At the r²SCAN+rVV10 level, monoclinic Ti2SbSe6 (C2/m, no. 12) shows a mean atoms-in-molecules (AIM) charge on Ti of 1.72 e, a mean atoms-in-molecules (AIM) charge on Sb of 1.17 e and a mean atoms-in-molecules (AIM) charge on Se of -0.77 e.